Calculated properties

La4Ni2N in C2/m, monoclinic by DFT (r2SCAN) => N quadrupolar coupling constant CQ (absolute value) 0.176 MHz, highest nuclear quadrupole resonance frequency of nitrogen 0.163 MHz
m-HfO2, substitutional strontium on the hafnium site paired with substitutional strontium on the hafnium site by hybrid DFT (HSE06) (remark: the host may rearrange around Sr_Hf–Sr_Hf(+1); a lower state of Sr_Hf–Sr_Hf(+1) may be missing; shallow levels aren't counted) => highest stable charge state q_max 1 e
PoAlGaSe4 in I-4, tetragonal by DFT (r2SCAN) => electron band mass 0.31 m0
normal spinel ZnFe2O4, based on the r²SCAN + U crystal structure by HISS => computed Eg 3.8 eV; vs lab value: optical gap = 1.9 eV
Ba2LaTaO6 in C2/m, monoclinic, hole carriers by r2SCAN with spin–orbit coupling => S (600 K, doping 1e+18 cm⁻³) 833 uV/K, S (600 K, doping 1e+19 cm⁻³) 634 uV/K, S (600 K, doping 1e+20 cm⁻³) 436 uV/K, S (600 K, doping 1e+21 cm⁻³) 241 uV/K
(131) Y3GaTe6 surface in Cmc2_1, orthorhombic by DFT (r2SCAN) => specific surface energy 0.4 J/m²
Sn2GeTa4O13 in P1, (111) surface by DFT-PBEsol => specific surface energy 0.7 J/m²
NaEu(C2O4)(SO3)·3H2O in P-1, (001) surface, ending in C over OH by r2SCAN+rVV10 => local moment on the europium atoms nearest the surface 6.34 μ_B
C10H10FeN4O10 in P-1, triclinic, external pressure of 3 GPa by LDA+U => magnetic moment per atom 0.1 μ_B/atom
V2OBr3 in P2_1/m, monoclinic by r2SCAN+U+rVV10 => atomic volume 22 Å³ per atom
HgAs2 in P-3m1 by r2SCAN+rVV10 => rigidity modulus 11.9 GPa, modulus of elasticity 31.2 GPa, Poisson ratio 0.31, crystallographic density Dx 7.22 g/cm^3, bulk modulus B 22.3 GPa, universal anisotropy index A^U 11
BaNb0.5Sn0.5O3 in Pm-3m, random alloy by DFT (r2SCAN) => mean magnitude of ms(Nb) inside atomic spheres 0.38 μ_B
wurtz-kesterite Ag2CdSnS4, substitutional strontium on the silver site, lattice site 2a (0 0.16 0), growth environment most favourable for its incorporation by r2SCAN+rVV10 with HSE06 band edges => formation energy (charge +1, Fermi level at VBM) 0.01 eV, formation energy (charge 0, Fermi level at VBM) 1.57 eV, formation energy (charge -1, Fermi level at VBM) 3.45 eV
BP in P6_3/mmc, hexagonal, ε_biax = -1.5% in the (0001) plane by rev-vdW-DF2 => electron band mass 0.46 m0; vs lab value: unstrained BP (zincblende, F-43m): electron mass = 0.67 m_e (300 K)
B1 TlCl by GLLB-SC => electron band mass 0.37 m0; vs lab value: TlCl (Pm-3m): electron mass = 0.56 m_e (polaron mass, low temperature, cyclotron resonance)
K2BaO2 in P-3m1, trigonal by DFT (r2SCAN) => r2SCAN high-frequency relative permittivity 3.32